According to r2SCAN, monoclinic Cu4Pt2Sr3 in C2/m, no. 12 has a closest Cu–Cu contact distance of 2.39 angstrom, a Pt–Cu nearest-neighbor distance of 2.48 angstrom and a Sr–Pt nearest-neighbor distance of 3.22 angstrom.
According to SCAN, cubic ZnLi2Ge in F-43m, no. 216 has a theoretical energy gap of 0.00 eV.
According to PBEsol, KLaHf2O6 in P4/mmm has an effective mass of electrons of 0.57 mₑ.
According to MN15-L, V2Al3 in C2/m (+1% uniaxial strain along [001]) has a density of states N(E) averaged over approximately EF ± 0.2 eV of 0.326 states/eV per atom.
At the optB88-vdW level, Ca2Li5Al2 in P4/mmm (remark: doubtful: it includes the strain energy of another functional's geometry) shows a ΔHf of -0.05 eV per atom.
According to r2SCAN+rVV10, Si26.8B12O40.4N20.8 glass (remark: a learned potential made the glass) has a density ρ of 2.282 g/cc, a Young's modulus (Y) of 87.719 GPa, an average cation coordination of 3.638, a mean bond length ⟨d⟩ of 1.605 angstrom and a formation energy E_f of -2.120 eV per atom.
According to r2SCAN, ScNiGa2 on Si (100) has an interfacial energy γ of 0.82 J/m^2.
According to r2SCAN with HSE06 band edges, substitutional vanadium on the gallium site in monoclinic Ga2Na2GeO6 in C2/m, no. 12 has a no. of unpaired e⁻ (charge +2) of 0.00, a no. of unpaired e⁻ (charge +1) of 1, a no. of unpaired e⁻ (charge 0) of 2 and a no. of unpaired e⁻ (charge -1) of 3.
At the r2SCAN+rVV10 level, monoclinic YBa2CsI8 in P2/m, no. 10 shows a ΔHf of -1.79 eV per atom.
At the HSE06 + spin-orbit coupling level, electrons in ZnSnAsP in Cc shows a S (300 K, doping 1e+18 cm⁻³) of -181 μV K⁻¹, a S (300 K, doping 1e+19 cm⁻³) of -57 μV K⁻¹ and a S (300 K, doping 1e+20 cm⁻³) of -75 μV K⁻¹.
At the r2SCAN+U level, tetragonal Co2GdBaO5 in P4/mmm, no. 123 shows a magnetisation μ0M of 0.71 T and a spin polarization at EF of 6 %.
At the r2SCAN level, monoclinic Mo4V3Nb4 in C2/m, no. 12 shows a Nb 4d contribution to N(EF) in states per eV per Nb atom of 0.73, a V 3d contribution to N(EF) in states per eV per V atom of 1.27 and a Mo 4d contribution to N(EF) in states per eV per Mo atom of 0.48.
According to r2SCAN+rVV10, orthorhombic Pd3Te2 (110) on top of trigonal Ta2C (10-10) has a work of separation W_sep of 3.83 J/m^2, a shortest nearest-neighbor distance across the interface of 2.13 angstrom and a junction contact potential of 1.13 eV.
At the BEEF-vdW level, tetragonal NaLaOSe in P4/nmm, no. 129 shows a frequency of the lowest Γ-point optical mode (negative values denote imaginary frequencies) of 67.43 cm-1.
At the r2SCAN shifted to the HSE06 gap level, triclinic ZnLiBO3 in P-1, no. 2 shows an index of refraction at 589 nm for light polarized 41° from the c-axis of 1.64, a RI at 589 nm (vibration direction 28° from a) of 1.70 and a refractive index for 589 nm light polarised at an angle of 48° to the b-axis of 1.71.
According to r2SCAN, the (24-1) facet of monoclinic In7Cu8AcO16 in C2/m, no. 12 has a surface ionization potential of 4.71 eV.